formula & space group & case & functional & lattice thermal conductivity [W/(m K)] & lattice thermal conductivity without isotope scattering [W/(m K)] & lattice thermal conductivity including grain-boundary scattering (100 nm grains) [W/(m K)] & lattice thermal diffusivity [mm²/s] & volumetric heat capacity at constant volume [MJ/(m³ K)] & heat-capacity-weighted anharmonic linewidth-to-frequency ratio in percent \\
\hline
Sr3GeO & Pnma, orthorhombic & 300 K & r2SCAN+rVV10 & 2.0 & 2.0 & 1.6 & 1.3 & 1.54 & 2.7 \\